Simulation summary

HgN6 (C2, monoclinic), on the lattice of ZnN6
functional: LDA
calculated band gap: 2.1 eV

ZnScRhO4 (Imma, orthorhombic)
functional: r2SCAN
hole mass (along a): 1.6 m_e
hole mass (along c): 1.8 m_e
hole mass (along b): 3.8 m_e

LaRuRhSi2 (I-4m2, tetragonal)
functional: r2SCAN
volume: 18 Å³ per atom

cubic scandium dodecaboride(110) surface, a half-occupied layer of ScB2 termination above 5 B
functional: r2SCAN
surface energy: 2.6 J/m²